Computed values

| crystal | symmetry | method | remark | result |
|---|---|---|---|---|
| Ta2TiWCo8 | P-4m2 | EAM (force field) | - | unit-cell volume (12 atoms) 155.8 Å³ |
| HfAl4GeSb | P4/nmm | r2SCAN | - | unit-cell volume 272.6 Å³; number of formula units Z 2 |
| L21 HfPd2Sn | - | MS2 | - | unit-cell volume 277.2 Å³; number of atoms in the cell 16 |
| Co3IrSi4 | R3 | MACE-MPA-0 (machine-learned potential) | - | unit-cell volume (hexagonal axes, 24 atoms) 275.2 Å³; volume per atom 11.47 Å³ |
| Mo2W5 | R-3m | EAM (force field) | - | unit-cell volume (hexagonal axes, 21 atoms) 333.7 Å³ |
| TiPtSi | Pnma | mBEEF | - | unit-cell volume (12 atoms) 173.4 Å³; volume per atom 14.45 Å³ |
| post-perovskite CaPtO3 | - | optB88-vdW | - | unit-cell volume 232.4 Å³; number of atoms in the cell 20 |
| TaAl | P213 | rMS-RPBEl | - | unit-cell volume (8 atoms) 137.2 Å³ |
| Ba2TiSnO6 | Pmm2 | r2SCAN | - | unit-cell volume (Z = 1) 135.5 Å³; volume per atom 13.55 Å³ |
| TiTcO4 | P1 | r²SCAN+U | - | unit-cell volume (24 atoms) 236.2 Å³; volume per atom 9.840 Å³ |
| Mg6SbAs3 | Cm | LDA | - | unit-cell volume 430.2 Å³; number of formula units Z 2 |
| Sr2Ni4Mg3Zn3 | Cmmm | PBEsol | - | unit-cell volume 425.9 Å³; number of formula units Z 2 |
| Ir12Co2Ni | I4/m | r2SCAN | doubtful | unit-cell volume (30 atoms) 411.1 Å³ |
| Au2Ag8In | C2/m | r2SCAN | - | unit-cell volume (Z = 2) 389.4 Å³; volume per atom 17.70 Å³ |
| TaReS2Se2 | P-6m2 | LDA | - | unit-cell volume 112.5 Å³; number of atoms in the cell 6 |
| AgCuCd2F8 | P-1 | r2SCAN | - | unit-cell volume (Z = 1) 155.0 Å³ |
| Ga2Al2P3N | R3m | mBEEF | - | unit-cell volume (hexagonal axes, Z = 3) 424.6 Å³ |
| HfPbO4 | I-4m2 | revTPSS | - | unit-cell volume (Z = 2) 183.6 Å³ |
| RuIrGeSi | P4mm | SevenNet-l3i5 (machine-learned potential) | - | unit-cell volume (4 atoms) 55.70 Å³; volume per atom 13.93 Å³ |
| HfTi3Ge2Si6 | P2 | PET-OMAD-S (machine-learned potential) | - | unit-cell volume 177.0 Å³; number of formula units Z 1 |
| Hf4In2BN | P-3m1 | PET-MAD-S 1.6 (machine-learned potential) | - | unit-cell volume 141.4 Å³; number of atoms in the cell 8; volume per atom 17.67 Å³ |
| FeMo3 | Fm-3m | EAM (force field) | - | unit-cell volume (16 atoms) 234.7 Å³ |
| CaMgSe2 | Cmcm | revTPSS | - | unit-cell volume (Z = 4) 408.9 Å³ |
| antiperovskite Sr3SbN | - | HSE06 | - | unit-cell volume (Z = 1) 138.9 Å³ |
| BaThSb2 | R-3m | r²SCAN+rVV10 | - | unit-cell volume (hexagonal axes, 12 atoms) 449.8 Å³ |
| Mg2SnSiAs4 | I-4 | PBEsol | - | unit-cell volume (16 atoms) 405.9 Å³ |
| Nb3C2 | Pnma | PBE | - | unit-cell volume (Z = 4) 249.8 Å³; volume per atom 12.49 Å³ |
| Li2Sc2Ti3RuO12 | P1 | PBEsol | - | unit-cell volume (Z = 1) 202.4 Å³; volume per atom 10.12 Å³ |
| AuAsTe | C2/m | r2SCAN | - | unit-cell volume (Z = 4) 308.4 Å³ |
| KNO3 | P4332 | r²SCAN+rVV10 | - | unit-cell volume 717.8 Å³; number of atoms in the cell 20 |
| Sn2Si3C4Ge | P3m1 | rev-vdW-DF2 | - | unit-cell volume (10 atoms) 146.0 Å³; volume per atom 14.60 Å³ |
| Ga4NPAs2 | Amm2 | HSE06 | - | unit-cell volume (16 atoms) 305.0 Å³; volume per atom 19.06 Å³ |